formula & space group & method & conventional cell volume (8 atoms) [Å³] \\
\hline
tetragonal La$_2$Pd$_2$PBiO$_2$ & P4mm, no. 99 & r2SCAN+D3(BJ)-ATM & 156.2 \\